| formula | symmetry | case | theory | remark | result | measured |
|---|---|---|---|---|---|---|
| TcF₇ | Aea2, #41 | - | r²SCAN+rVV10 | - | density ρ 3.65 g/cm^3; atomization energy per atom 3.57 eV atom⁻¹ | - |
| Co₂PtNi₂(112̄0) surface | R3m, #160 | 5.1 Å film | GGA-PBEsol | - | surface energy per unit area 2.43 J/m2 | - |
| Mn₃CrO₆ | P1, #1 | - | r²SCAN+U | the magnetic order is undecided | largest atomic magnetic moment 3.33 Bohr magnetons; magnetisation μ0M 0.00 T; energy of the lowest non-ferromagnetic order relative to the ferromagnetic state -10 meV per magnetic atom | - |
| InAl₂N₃ | P3̄m1, #164 | - | PET-MAD-S 1.6 (machine-learned potential) | - | V/N 9.7 Å³/atom | - |
| B2 PdCu | - | at 10 GPa | GGA-PBEsol | - | λe-ph 0.110; electronic mean free path at T = 300 K 28.83 nm | - |
| CoSnF₈ | C2, #5 | - | r²SCAN+U | the magnetic order is undecided | magnetic moment 0.10 μB/atom | - |
| MgCdSiSe₄ | I4̄, #82 | - | G₀W₀@r²SCAN, before the exciton | - | theoretical Eg (G0W0, no excitonic correction) 3.35 eV | - |
| Ar3Hg | P63/mmc | - | r²SCAN+rVV10 | - | ΔHf 0.08 eV atom⁻¹ | - |
| CuIr₃ | Pm3̄m, #221 | - | PET-OMAD-S (machine-learned potential) | - | ΔHf 0.20 eV atom⁻¹ | - |
| Ga₃Al₂As₅ | Imm2, #44 | - | GGA-PBE | - | lattice constant a 4.075 angstrom; length of lattice vector b 20.35 angstrom; unit-cell parameter c 5.747 angstrom; density ρ 4.444 g/cm^3; ⟨dNN⟩ 2.487 angstrom; minimum atomic pair distance r_min 2.483 angstrom | - |
| FeO₂ | Ima2, #46 | - | r²SCAN | - | density ρ 2.59 g/cm^3; atomization energy per atom 4.58 eV atom⁻¹ | - |
| Ba₃PN | P2₁/c, #14 | - | r²SCAN+rVV10 | - | magnetic moment 0.00 μB/atom | - |
| AlSiS₄ | C2/m, #12 | - | PBEsol, at 300 K with vibrations | - | PBEsol volume at 300 K including vibrational effects 22.12 Å³/atom | - |
| CsTlO₂ | R3̄m, #166 | - | r²SCAN | without LO-TO splitting | ω_max(Γ) 412 cm^-1 | - |
| In5GaSe6 | Cm | sheet, 1 layer | r²SCAN+D3(BJ) | - | cleaving energy 0.25 J/m2 | - |
| LaOBr₂ | C2/m, #12 | - | an independent-particle absorption spectrum (r²SCAN+rVV10, shifted to HSE06's gap) | - | birefringence at 589 nm 0.704; RI at 589 nm 2.22; theoretical absorption onset offset E_onset − Eg 0.14 eV | - |
| CaNiAl₂ | Cmcm, #63 | - | GGA-PBEsol | - | magnetic moment 0.00 μB/atom | - |
| CaPb | Pm-3m | - | r²SCAN | - | V/N 30.1 Å³/atom | - |
| Ga₂TeSe | P6₃mc, #186 | 2D form, 4 layers | r²SCAN+D3(BJ) | - | cleaving energy 0.28 J/m2 | - |
| K2Na(SCN)3 | R3 | - | r²SCAN | - | scattering efficiency S of the strongest band at Raman shifts above 50 cm⁻¹ 90.9 10⁻⁹ per cm and steradian; total Raman efficiency S_tot for shifts above 50 cm⁻¹ without LO lines 488.9 10⁻⁹ per cm and steradian; integrated intensity of the strongest Raman mode normalized to the total spectral area 19 %; ω_max(Γ) without LO-TO splitting 2126 cm^-1 | - |
| NaCl-type YAs | - | - | r²SCAN | - | density ρ 5.51 g/cm^3; formation energy ΔEcp relative to the most competing phases -293 meV/atom; atomization energy per atom 5.32 eV atom⁻¹; density of states at the Fermi energy 0.08 per eV per atom | density = 5.59 g/cm³ (cubic), cohesive energy = 1043 kJ/mol (heats of formation) |
| double perovskite Ca₂InTaO₆ | - | - | GGA-PBE | - | ΔHf -2.68 eV atom⁻¹ | - |
| MgPd₃ | I4/mmm, #139 | - | GGA-PBEsol | - | ρλ perpendicular to the c-axis 15.19 10⁻¹⁶ Ω m²; ρ0λ along c 22.01 10⁻¹⁶ Ω m² | - |
| LaCrTeO6 | P-31c | - | HSE | - | theoretical min. direct gap 4.59 eV | - |
| Si₂CGe | P3m1, #156 | P incorporated on the C sublattice (PC) (site 3 of 4), 1 in 12 | GGA-PBE | - | lattice constant a 3.512 angstrom; unit-cell parameter c 23.69 angstrom; average nearest-neighbor distance at the 4-coordinate dopant site 2.344 angstrom; lattice volume change on a per-atom basis 2.863 % | - |
| NaLi₂BN₂ | I4/mmm, #139 | - | GGA-PBEsol | - | V/N 10.4 Å³/atom | - |
| MgVSiO₄ | Imma, #74 | - | r²SCAN | - | ΔHf -2.82 eV atom⁻¹ | - |
| Cs₃ZnI₅ | I4/mcm, #140 | - | r²SCAN+rVV10 | - | pressure derivative of the average refractive index (dn/dP) 59.59 10⁻³ per GPa; stress-optical constant C_max 11.6 per TPa; highest AO figure of merit for longitudinal acoustic waves 67.04 10⁻¹⁵ s³/kg; max. Brillouin FOM (n⁷p²/ρv) 395 10⁻⁹ m² s/kg | - |
| Mg₄Ag₃PdSb₄ | P4̄3m, #215 | - | GGA-PBEsol | - | density ρ 6.391 g/cm^3; ⟨dNN⟩ 2.735 angstrom; lattice constant a 6.411 angstrom; average distance d_avg from Pd to the 8 nearest atoms 2.719 angstrom; average distance d_avg from Ag to the 8 nearest atoms 2.796 angstrom | - |
| NbPtIn | P4/nmm, #129 | - | r²SCAN | - | ΔHf -0.34 eV atom⁻¹ | - |
| Mg₃Zn₂O₅ | I4/mmm, #139 | - | r²SCAN | or more | maximum eigenvalue of the hole effective-mass tensor 50 m_0 | - |
| AuAgIn | F4̄3m, #216 | - | GGA-PBEsol | - | electron-phonon resistivity at 300 K 11.2 uOhm cm | - |